DFT results

formula  symmetry  system  functional  remark  result
RbTlNpTe₃  #11  -  r²SCAN+rVV10  -  6s-projected local density of states at the Fermi level per eV per thallium atom 0.12; 6p-projected local density of states at the Fermi level per eV per thallium atom 0.052; 6d-projected local density of states at the Fermi level per eV per neptunium atom 0.088; 5f-projected local density of states at the Fermi level per eV per neptunium atom 0.56; 5s-projected local density of states at the Fermi level per eV per tellurium atom 0.002; 5p-projected local density of states at the Fermi level per eV per tellurium atom 0.22
SrCaV2O6  Pmc21  -  r²SCAN+U  -  magnetic moment per atom 0.00 Bohr magnetons per atom
ZrSnS₂Se₂  #12  Pt_{Sn} defect, substituted fraction x = 1/6  vdW-DF2  doubtful: it includes the strain energy of another functional's geometry  substitutional energy -0.14 eV
Sr2FeAmO6  Fm-3m  -  r²SCAN+U  -  magnetic polarization J 0.77 T